Formula; Symmetry; Case; Functional; Remark; Result
Ti2VSSe5; P3m1; -; rev-vdW-DF2; -; "DOS within ~0.2 eV of EF 0.415 states/eV per atom; spin polarisation in the vicinity of the Fermi level 28.26 %; maximum spin magnetic moment on a single atom 1.084 μB"
CuTa; No. 59; -; DFT (LDA); -; "DOS within ~0.2 eV of EF 0.493 states/eV per atom; mean Fermi velocity ⟨vF⟩ 4.227 10⁵ m/s"
Zn₄FeSc₅; No. 123; (110) surface, 6.8 Å film; DFT-r2SCAN; -; "DOS within ~0.2 eV of EF 0.854 states/eV per atom; maximum spin magnetic moment on a single atom 2.720 μB"
AlB2-type HfB2; P6/mmm; +2% uniaxial strain along [1-100]; DFT-r2SCAN; -; "DOS within ~0.2 eV of EF 0.103 states/eV per atom; total energy per atom referenced to zero strain 6.997 meV/atom; σ (uniaxial, tension positive) 11.16 GPa"
Al₂NiRh; No. 8; -; DFT-PBEsol; -; "DOS within ~0.2 eV of EF 0.403 states/eV per atom; mean Fermi velocity ⟨vF⟩ 4.695 10⁵ m/s; GH 87.40 GPa; polycrystalline Young's modulus (Hill) 225.7 GPa; ħω_p (directional average) 4.789 eV; orientation-averaged ρλ product 12.29 10⁻¹⁶ Ω m²"
FeCl₂F₆; No. 148; at 4.5 GPa; DFT-PBEsol; -; "DOS within ~0.2 eV of EF 0.524 states/eV per atom; spin polarisation in the vicinity of the Fermi level 92.31 %; maximum spin magnetic moment on a single atom 2.151 μB"
Sc6MgZnO2; Fm-3m; +1.6% biaxial strain in the (110) plane, other dimensions held; HSEsol; -; "DOS within ~0.2 eV of EF 0.410 states/eV per atom; total energy per atom referenced to zero strain 6.869 meV/atom; average in-plane normal stress (+ tensile, − compressive) 3.930 GPa"
TaNbPd4; Pmmm; -; DFT-PBEsol; -; "DOS within ~0.2 eV of EF 0.619 states/eV per atom; GH 85.82 GPa; polycrystalline Young's modulus (Hill) 228.6 GPa; ħω_p (directional average) 5.689 eV; orientation-averaged ρλ product 8.656 10⁻¹⁶ Ω m²; VRH Poisson's ratio 0.332"
Ti5Ni3; P4/mmm; +2.4% biaxial strain in the (001) plane, other dimensions held; DFT-r2SCAN; -; "DOS within ~0.2 eV of EF 1.013 states/eV per atom; total energy per atom referenced to zero strain 14.92 meV/atom; average in-plane normal stress (+ tensile, − compressive) 7.308 GPa"
Zr₃La; No. 123; -; r²SCAN-L; -; "DOS within ~0.2 eV of EF 1.475 states/eV per atom; mean Fermi velocity ⟨vF⟩ 3.085 10⁵ m/s"
InIrMn₂; No. 216; -; AM05; not the ground state; "DOS within ~0.2 eV of EF 1.009 states/eV per atom; mean Fermi velocity ⟨vF⟩ 2.178 10⁵ m/s; spin polarisation in the vicinity of the Fermi level -53.36 %; maximum spin magnetic moment on a single atom 3.471 μB"
In₄NiIr; No. 123; -; HISS; -; DOS within ~0.2 eV of EF 0.364 states/eV per atom
MgHf₂N; No. 63; on the lattice of Hf2ZnN; mBEEF; -; DOS within ~0.2 eV of EF 0.377 states/eV per atom
Zn₄NdBa₃; No. 123; -; mBEEF; -; "DOS within ~0.2 eV of EF 1.330 states/eV per atom; spin polarisation in the vicinity of the Fermi level 41.94 %; maximum spin magnetic moment on a single atom 3.310 μB"
TiAl2; Cmmm; at 1.5 GPa; DFT-HSE06; -; DOS within ~0.2 eV of EF 0.291 states/eV per atom
CoSn2; I4/mcm; -3% uniaxial strain along [110]; DFT-r2SCAN; -; "DOS within ~0.2 eV of EF 0.469 states/eV per atom; total energy per atom referenced to zero strain 10.23 meV/atom; σ (uniaxial, tension positive) -5.924 GPa"